Computed values

* CdP$_4$ [P4$_1$2$_1$2, tetragonal]: DFT-r2SCAN volume of the unit cell 412.5 Å³, number of atoms in the cell 20
* YBeC [P4/nmm, tetragonal]: DFT-r2SCAN volume of the unit cell 80.82 Å³, number of atoms in the cell 6, volume per atom 13.47 Å³
* Si$_6$Sn$_5$ [C2/c, monoclinic]: DFT-PBEsol volume of the unit cell 938.5 Å³, number of atoms in the cell 44
* LiYI$_4$ [P2/m, monoclinic]: optB88-vdW volume of the unit cell 225.7 Å³, number of formula units Z 1
* Ba3Mg3AsP2H3 [R3]: LAK volume of the unit cell (hexagonal axes) 802.1 Å³, number of formula units Z 3
* SiC [P-4m2, tetragonal]: DFT-PBEsol volume of the unit cell 83.72 Å³, number of formula units Z 4
* MoSi$_2$C$_3$ [Cmc2$_1$, orthorhombic]: DFT-PBEsol volume of the unit cell (Z = 4) 265.4 Å³
* C$_{10}$H$_{10}$FN$_2$O$_2$V [C2/c, monoclinic]: r²SCAN+rVV10 volume of the unit cell (104 atoms) 999.4 Å³, volume per atom 9.610 Å³
* BaCu2O2 [I41/amd]: DFT-r2SCAN volume of the unit cell 329.8 Å³, number of formula units Z 4
* orthorhombic antiperovskite Sr$_3$SiO: DFT-r2SCAN volume of the unit cell (Z = 4) 515.6 Å³
* Te [P-3m1]: DFT-r2SCAN volume of the unit cell (3 atoms) 104.7 Å³, volume per atom 34.89 Å³
* Pb$_2$SnHfO$_6$ [P4mm, tetragonal]: DFT-PBE volume of the unit cell 143.7 Å³, number of formula units Z 1